We ran r2SCAN meta-GGA on rock-salt TlI and found that its zinc-blende relative energy ΔE<sub>ZB</sub> is 147 meV per atom.